Calculated properties

| formula | symmetry | system | theory | result |
|---|---|---|---|---|
| hexagonal ZrO | - | - | DFT-r2SCAN | mean density of states in a window of roughly ±0.4 eV centred on EF 0.053 states/eV per atom; ω_max(Γ) of the simulation cell 529.0 cm^-1 |
| Zr3SSeTe4 | P3m1, trigonal | biaxially strained by +2% in the (0001) plane | DFT (LDA) | mean density of states in a window of roughly ±0.2 eV centred on EF 0.266 states/eV per atom; ΔE vs. the undeformed cell 6.637 meV per atom; average in-plane stress (tensile positive) 1.972 GPa |